Simulation summary

Ho2CuB4O10 in P21/c; r²SCAN+U; net moment of the non-4f electrons: 1 μB per formula unit; magnetization excluding 4f moments: 0.076 T